DFT results

kagome-staircase nickel orthovanadate(1 1 0) surface (top layer O, then half a plane of O and NiVO, from the bulk band edges) was studied in DFT-HSE06, where its surface electron affinity (EA) equals 4.62 eV.
Interstitial Li in B-Nb2O5 (C2/c) (in the growth that favours it most) was studied in r2SCAN with HSE06 band edges (remark: further charges may be stable), where its defect formation energy at the valence band maximum (q = +1) equals -3.24 eV.
Within DFT-PBEsol, TiPtSi (P63mc) is found to have a formation energy of -0.99 eV per atom.
TiV3B4 (Pmm2) was studied in DFT-PBEsol, where its volumetric mass density equals 5.50 g/cc, its energy relative to competing phases equals 7 meV atom⁻¹ and its N(EF) equals 0.30 per eV per atom.
zinc-blende beryllium monosulfide (4.5 GPa) was studied in DFT-r2SCAN, where its unit cell dimension a equals 4.800 angstrom, its volumetric mass density equals 2.467 g/cc, its mean NN distance equals 2.078 angstrom, its d_min(S–first shell) equals 2.078 angstrom, its longest S bond length in the first coordination shell equals 2.078 angstrom and its relative volume change equals -4.170 %. As measured, BeS (cubic, F-43m) at ambient pressure has a density of 2.36 g/cm³ (298 K). As measured, BeS (sphalerite, F-43m) at ambient pressure has a = 4.865 Å (298 K).
Within DFT-HSE06, KCdCoCl5 (C2/c) is found to have a theoretical minimum vertical gap between the valence and conduction bands of 4.59 eV.
Within DFT-r2SCAN, LaRuSiN (P4/nmm) is found to have a mean La Bader volume of 20.5 Å^3, a mean Ru Bader volume of 19.5 Å^3, a mean Si Bader volume of 9.3 Å^3 and a mean N Bader volume of 17.3 Å^3.
YMnFe (Imma) was studied in DFT-r2SCAN, where its density of states at the Fermi level equals 1.20 per eV per atom.
Within r2SCAN+rVV10, amorphous hafnium tantalum strontium oxide (Hf0.52Ta0.38Sr0.1O2.09) (remark: a learned potential made the glass) is found to have a gravimetric density of 8.264 g/cc, an E-modulus of 117.681 GPa, a mean coordination of the cations of 6.268, an average bond distance of 2.133 angstrom and a ΔE_form of -3.421 eV per atom.
MnReIr10 (C2/m) was studied in DFT-PBEsol (remark: doubtful: it relaxed to a cell whose proportions differ from the given one's by over 8%), where its DOS within ~0.4 eV of EF equals 0.838 states/eV per atom, its spin polarisation of the electronic states near the Fermi level equals 12.85 %, its highest Γ-point phonon frequency of the simulation cell equals 230.9 cm⁻¹, its maximum atom-resolved spin moment equals 2.371 μB and its energy of mixing ΔE_mix (reference states: MnIr5 and ReIr5, both in space group Cmmm) equals -2.594 meV atom⁻¹.
SrIr2Al3 (Cmcm) was studied in DFT-r2SCAN, where its strontium electric field gradient (Vzz) equals -5.09 ×10²¹ V/m², its ηQ(Sr) equals 0.55, its absolute value of the nuclear quadrupole coupling constant of strontium equals 37.6 MHz and its highest Sr NQR frequency equals 6.11 MHz.
Ca3InH2 (Cmcm) was studied in DFT-r2SCAN, where its Bader partial charge averaged over Ca sites equals 1.35 e, its Bader partial charge averaged over In sites equals -2.41 e and its Bader partial charge averaged over H sites equals -0.82 e.